Simulation summary

xenotime-type HoAsO$_{4}$, Si on the As site (Si$_{\mathrm{As}}$), under the most favorable growth conditions for the defect
functional: r²SCAN with HSE06 band edges
remark: further charges may be stable
ΔE$_{f}$(q = 0) with the Fermi energy at the VBM: 1.27 eV
ΔE$_{f}$(q = -1) with the Fermi energy at the VBM: 3.11 eV

Zn$_{7}$MgO$_{8}$ (P3m1), N on the O site (N$_{\mathrm{O}}$), Wyckoff position 1b at (1/3, 2/3, 0.88), growth conditions that minimize the defect formation energy
functional: r²SCAN with HSE06 band edges
remark: further charges may be stable
ΔE$_{f}$(q = 0) with the Fermi energy at the VBM: 2.41 eV
ΔE$_{f}$(q = -1) with the Fermi energy at the VBM: 4.12 eV

Cr$_{4}$BiRbO$_{14}$ (P2$_{1}$/c), Rb vacancy defect (v$_{\mathrm{Rb}}$), chemical potential limit: equilibrium with host decomposition phases
functional: r²SCAN with HSE06 band edges
remark: further charges may be stable
ΔE$_{f}$(q = +1) with the Fermi energy at the VBM: 0.85 eV
ΔE$_{f}$(q = -1) with the Fermi energy at the VBM: 2.56 eV

K-phase YSiO$_{2}$N (C2/c), interstitial H atom (H$_{\mathrm{i}}$), under the most favorable growth conditions for the defect
functional: r²SCAN with HSE06 band edges
remark: By its imaginary polar vibration the perfect crystal would distort at 0 K, and these numbers are for the undistorted form
ΔE$_{f}$(q = +1) with the Fermi energy at the VBM: -2.08 eV
ΔE$_{f}$(q = -1) with the Fermi energy at the VBM: 5.36 eV

PrNaO$_{2}$ (I4$_{1}$/amd), Na-on-Pr antisite defect (Na$_{\mathrm{Pr}}$), under the most favorable growth conditions for the defect
functional: r²SCAN with HSE06 band edges
remark: further charges may be stable
ΔE$_{f}$(q = 0) with the Fermi energy at the VBM: 2.66 eV
ΔE$_{f}$(q = -1) with the Fermi energy at the VBM: 2.89 eV
ΔE$_{f}$(q = -2) with the Fermi energy at the VBM: 4.36 eV

Al$_{2}$Sr$_{3}$P$_{4}$ (C2/c), La on the Sr site (La$_{\mathrm{Sr}}$), 4e site at (0, 0.1, 0.25), most favorable growth conditions for the defect
functional: r²SCAN with HSE06 band edges
ΔE$_{f}$(q = +1) with the Fermi energy at the VBM: -0.83 eV
ΔE$_{f}$(q = -1) with the Fermi energy at the VBM: 3.20 eV
ΔE$_{f}$(q = -2) with the Fermi energy at the VBM: 5.71 eV

Zn$_{4}$CdSe$_{5}$ (R3m), Zn interstitial (Zn$_{\mathrm{i}}$), under the most favorable growth conditions for the defect
functional: r²SCAN with HSE06 band edges
remark: further charges may be stable
ΔE$_{f}$(q = +2) with the Fermi energy at the VBM: -0.79 eV
ΔE$_{f}$(q = 0) with the Fermi energy at the VBM: 2.81 eV

Y$_{4}$N$_{2}$S$_{3}$ (Pnnm), Cl on the S site (Cl$_{\mathrm{S}}$), 4g position, fractional coordinates 0.3, 0.8, 0, growth environment where the defect forms most readily
functional: r²SCAN with HSE06 band edges
remark: further charges may be stable
ΔE$_{f}$(q = +1) with the Fermi energy at the VBM: -1.72 eV

lithium niobate-type TiMgO$_{3}$, Mg vacancy defect (v$_{\mathrm{Mg}}$), under the most favorable growth conditions for the defect
functional: r²SCAN with HSE06 band edges
ΔE$_{f}$(q = +2) with the Fermi energy at the VBM: 1.94 eV
ΔE$_{f}$(q = +1) with the Fermi energy at the VBM: 3.03 eV
ΔE$_{f}$(q = -2) with the Fermi energy at the VBM: 6.94 eV

yttrium aluminum garnet (Al$_{5}$Y$_{3}$O$_{12}$), Hf on the Y site (Hf$_{\mathrm{Y}}$), under the most favorable growth conditions for the defect
functional: r²SCAN with HSE06 band edges
remark: further charges may be stable
ΔE$_{f}$(q = +1) with the Fermi energy at the VBM: -4.26 eV
ΔE$_{f}$(q = -1) with the Fermi energy at the VBM: 7.59 eV

Ga$_{4}$CdSb$_{4}$Se (R3m), Li on the Cd site (Li$_{\mathrm{Cd}}$), under the most favorable growth conditions for the defect
functional: r²SCAN+rVV10 with HSE06 band edges
ΔE$_{f}$(q = 0) with the Fermi energy at the VBM: 0.53 eV
ΔE$_{f}$(q = -1) with the Fermi energy at the VBM: 0.56 eV

ZrSi2O6 (C2/c), interstitial Zr, in the growth that favours it most
functional: r²SCAN with HSE06 band edges
ΔE$_{f}$(q = -2) with the Fermi energy at the VBM: 17.41 eV

Cu$_{2}$Mg$_{2}$Sr$_{3}$As$_{4}$ (P$\bar{3}$m1), Cu-on-Mg antisite defect (Cu$_{\mathrm{Mg}}$), under the most favorable growth conditions for the defect
functional: r²SCAN with HSE06 band edges
ΔE$_{f}$(q = 0) with the Fermi energy at the VBM: 0.32 eV
ΔE$_{f}$(q = -1) with the Fermi energy at the VBM: 0.34 eV

orthorhombic SnSe (Pnma), Sn-on-Se antisite defect (Sn$_{\mathrm{Se}}$), under the most favorable growth conditions for the defect
functional: r²SCAN+rVV10 with HSE06 band edges
ΔE$_{f}$(q = +1) with the Fermi energy at the VBM: 1.36 eV
ΔE$_{f}$(q = 0) with the Fermi energy at the VBM: 1.57 eV
ΔE$_{f}$(q = -1) with the Fermi energy at the VBM: 2.10 eV
ΔE$_{f}$(q = -2) with the Fermi energy at the VBM: 2.81 eV

Zn3BeSe4 (P-43m), Se on Zn's site, in the growth that favours it most
functional: r²SCAN with HSE06 band edges
remark: further charges may be stable
ΔE$_{f}$(q = +2) with the Fermi energy at the VBM: 0.93 eV
ΔE$_{f}$(q = +1) with the Fermi energy at the VBM: 1.19 eV
ΔE$_{f}$(q = 0) with the Fermi energy at the VBM: 1.88 eV
ΔE$_{f}$(q = -1) with the Fermi energy at the VBM: 3.82 eV
ΔE$_{f}$(q = -2) with the Fermi energy at the VBM: 5.66 eV
ΔE$_{f}$(q = -3) with the Fermi energy at the VBM: 9.30 eV

thortveitite-type Zn$_{2}$P$_{2}$O$_{7}$, In on the Zn site (In$_{\mathrm{Zn}}$), under the most favorable growth conditions for the defect
functional: r²SCAN with HSE06 band edges
ΔE$_{f}$(q = +1) with the Fermi energy at the VBM: -2.97 eV
ΔE$_{f}$(q = 0) with the Fermi energy at the VBM: 1.89 eV
ΔE$_{f}$(q = -1) with the Fermi energy at the VBM: 6.36 eV